Simulation summary

Pd7W (I4/mmm); r2SCAN meta-GGA; energy above hull 48 meV/atom; cohesive energy 4.64 eV/atom; states at Fermi level 0.74 per eV per atom; unenhanced Sommerfeld coefficient 13.84 mJ/(mol K²); density 12.94 g/cm³; formation energy with spin-orbit coupling -0.055 eV/atom
In3Rh3Mg (R-3m); r2SCAN meta-GGA; energy above hull 17 meV/atom; cohesive energy 4.13 eV/atom; states at Fermi level 0.40 per eV per atom; unenhanced Sommerfeld coefficient 6.51 mJ/(mol K²); density 8.92 g/cm³
SnSSe (I212121); PET-OMAD-S (machine-learned potential); lowest optical phonon at the zone centre (negative if imaginary) 36.31 cm⁻¹; mean linear thermal expansion coefficient at 300 K 5.415 10⁻⁶/K; mean Grüneisen parameter at 300 K 0.159; heat capacity at constant pressure at 300 K 69.96 J/(mol K); entropy at 298.15 K 118.23 J/(mol K)
ZnAg5Ca2 (Cmcm); r2SCAN meta-GGA; energy above hull 64 meV/atom; cohesive energy 2.68 eV/atom; states at Fermi level 0.36 per eV per atom; unenhanced Sommerfeld coefficient 6.80 mJ/(mol K²); density 6.48 g/cm³
Zr4SnC2Te (P-6m2); r2SCAN meta-GGA; energy above hull 31 meV/atom; cohesive energy 6.38 eV/atom; states at Fermi level 0.33 per eV per atom; unenhanced Sommerfeld coefficient 6.24 mJ/(mol K²); density 7.24 g/cm³; formation energy with spin-orbit coupling -0.942 eV/atom
La4GeSb2 (I-42d); r2SCAN+rVV10; energy above hull 7 meV/atom; cohesive energy 5.01 eV/atom; states at Fermi level 0.93 per eV per atom; unenhanced Sommerfeld coefficient 15.26 mJ/(mol K²); density 6.58 g/cm³; formation energy with spin-orbit coupling -1.218 eV/atom
In4IrRhSc2 (Amm2); r2SCAN meta-GGA; energy above hull 57 meV/atom; cohesive energy 4.38 eV/atom; states at Fermi level 0.48 per eV per atom; unenhanced Sommerfeld coefficient 9.12 mJ/(mol K²); density 8.62 g/cm³; formation energy with spin-orbit coupling -0.601 eV/atom
PbCo4Sc5 (P4/mmm); PBEsol+DMFT; electronic heat capacity coefficient γ 19.65 mJ/(mol K²)
Al3Au4MgBa2 (P-4m2); r2SCAN meta-GGA; energy above hull 43 meV/atom; cohesive energy 3.66 eV/atom; states at Fermi level 0.70 per eV per atom; unenhanced Sommerfeld coefficient 16.4 mJ/(mol K²); density 8.33 g/cm³; formation energy with spin-orbit coupling -0.657 eV/atom
A15 Mo3Ge (Pm-3n); PBEsol+DMFT; electronic heat capacity coefficient γ 5.516 mJ/(mol K²)
In4Pt4Ba3 (Immm); r2SCAN meta-GGA; energy above hull 0.0 meV/atom; cohesive energy 4.33 eV/atom; states at Fermi level 0.37 per eV per atom; unenhanced Sommerfeld coefficient 9.5 mJ/(mol K²); density 9.84 g/cm³; formation energy with spin-orbit coupling -0.796 eV/atom
TaTi3N (Pm-3m); r2SCAN meta-GGA; lowest optical phonon at the zone centre (negative if imaginary) 182.2 cm⁻¹; mean linear thermal expansion coefficient at 300 K 5.670 10⁻⁶/K; mean Grüneisen parameter at 300 K 1.303; heat capacity at constant pressure at 300 K 107.65 J/(mol K); entropy at 298.15 K 122.10 J/(mol K)
K4Hg2PoSe (I41/amd); r2SCAN+rVV10, harmonic; ratio of the lowest phonon gap's upper edge to its lower (1 if there is no gap) by r2SCAN 1; zero-point energy by r2SCAN 15.1 meV per atom; vibrational entropy at 298 K by r2SCAN 420.0 J/(mol K)
Cu2SnS3 (Cc); r2SCAN meta-GGA; vibrational entropy (50 K) 26.4 J/(mol K); vibrational entropy (100 K) 71.4 J/(mol K); vibrational entropy (200 K) 145.8 J/(mol K); vibrational entropy (298 K) 198.6 J/(mol K); vibrational entropy (600 K) 298.2 J/(mol K); vibrational entropy (1000 K) 373.8 J/(mol K); vs measured: Cu2SnS3 (phase not stated): standard entropy = 196.3 J/(mol K) (298 K, EMF)
Y3ZnSn2 (Pnma); r2SCAN meta-GGA; energy above hull 37 meV/atom; cohesive energy 4.14 eV/atom; states at Fermi level 0.51 per eV per atom; unenhanced Sommerfeld coefficient 7.20 mJ/(mol K²); density 5.98 g/cm³; formation energy with spin-orbit coupling -0.746 eV/atom
(0 0 1)-oriented Pt3NbTi2 surface (Imma), 5.9-Å-thick slab; PBEsol+DMFT; electronic heat capacity coefficient γ 14.580 mJ/(mol K²)
Co3YB2 (P6/mmm), pressurized to 20 GPa; PBEsol+DMFT; electronic heat capacity coefficient γ 8.130 mJ/(mol K²); vs measured: Co3YB2 (P6/mmm) at ambient pressure: Sommerfeld coefficient = 13.92 mJ/(mol K²) (specific heat)
Zn16S15 (I-43m); r2SCAN, harmonic, at constant volume; harmonic heat capacity at 298 K by r2SCAN 698 J/(mol K)
AgHf3 (Pm-3n); r2SCAN meta-GGA; energy above hull 151 meV/atom; cohesive energy 5.42 eV/atom; states at Fermi level 0.96 per eV per atom; unenhanced Sommerfeld coefficient 9.04 mJ/(mol K²); density 13.01 g/cm³; formation energy with spin-orbit coupling 0.075 eV/atom
SnMg3Sc4 (R-3m); r2SCAN meta-GGA; energy above hull 31 meV/atom; cohesive energy 3.31 eV/atom; states at Fermi level 0.68 per eV per atom; unenhanced Sommerfeld coefficient 12.88 mJ/(mol K²); density 3.41 g/cm³; formation energy with spin-orbit coupling -0.245 eV/atom
NiPt (R-3m), -1% (11-20) biaxial strain; PBEsol+DMFT; electronic heat capacity coefficient γ 22.22 mJ/(mol K²); vs measured: unstrained Pt0.5Ni0.5 (alloy, disordered fcc, Fm-3m): Sommerfeld coefficient = 12.81 mJ/(mol K²) (polycrystal, disordered, low-temperature specific heat)
PtZr2Mg (P4mm); r2SCAN meta-GGA; energy above hull 89 meV/atom; cohesive energy 5.25 eV/atom; states at Fermi level 0.47 per eV per atom; unenhanced Sommerfeld coefficient 4.48 mJ/(mol K²); density 8.27 g/cm³; formation energy with spin-orbit coupling -0.543 eV/atom
Ta7Co (Pm-3); PBEsol+DMFT; electronic heat capacity coefficient γ 23.696 mJ/(mol K²)
RuP (Pnma), at 8 GPa; PBEsol+DMFT; electronic heat capacity coefficient γ 3.748 mJ/(mol K²)
Sc4ZnSe2S (P2/m); r2SCAN meta-GGA; energy above hull 73 meV/atom; cohesive energy 4.70 eV/atom; states at Fermi level 0.36 per eV per atom; unenhanced Sommerfeld coefficient 6.72 mJ/(mol K²); density 4.58 g/cm³
CoGa; r2SCAN meta-GGA; volume change on forming from the elements -22.31 %; heat of formation -35.48 kJ/mol; energy above competing phases -10.46 kJ/mol; Young's modulus 152.800 GPa; bulk modulus 185.4 GPa; shear modulus 56.1 GPa
RuCoBiO6 (P312); r2SCAN+U; isochoric heat capacity (50 K) 27.9 J/(mol K); isochoric heat capacity (100 K) 66.6 J/(mol K); isochoric heat capacity (200 K) 132.3 J/(mol K); isochoric heat capacity (298 K) 170.1 J/(mol K); isochoric heat capacity (600 K) 207.9 J/(mol K); isochoric heat capacity (1000 K) 218.7 J/(mol K)
(1 0 0)-oriented Pd8Ta surface (I4/mmm), 4.1-Å-thick slab; PBEsol+DMFT; electronic heat capacity coefficient γ 9.702 mJ/(mol K²)
BaCaSn (P4/nmm); r2SCAN meta-GGA; vibrational entropy (50 K) 26.7 J/(mol K); vibrational entropy (100 K) 62.4 J/(mol K); vibrational entropy (200 K) 108.6 J/(mol K); vibrational entropy (298 K) 137.4 J/(mol K); vibrational entropy (600 K) 189.0 J/(mol K); vibrational entropy (1000 K) 227.1 J/(mol K)
(1 0 1)-oriented CuNi4Co surface (P4/mmm), 4.8-Å-thick slab; PBEsol+DMFT; electronic heat capacity coefficient γ 167.82 mJ/(mol K²)
V3Nb2Ge (P63/mmc); r2SCAN meta-GGA; energy above hull 21 meV/atom; cohesive energy 5.41 eV/atom; states at Fermi level 0.95 per eV per atom; unenhanced Sommerfeld coefficient 13.38 mJ/(mol K²); density 7.60 g/cm³
cesium tetrachloropalladate(II) (Cs2PdCl4) (P4/mmm); r2SCAN+rVV10; isochoric heat capacity (50 K) 81.9 J/(mol K); isochoric heat capacity (100 K) 126.7 J/(mol K); isochoric heat capacity (200 K) 157.5 J/(mol K); isochoric heat capacity (298 K) 165.9 J/(mol K); isochoric heat capacity (600 K) 172.2 J/(mol K); isochoric heat capacity (1000 K) 173.6 J/(mol K)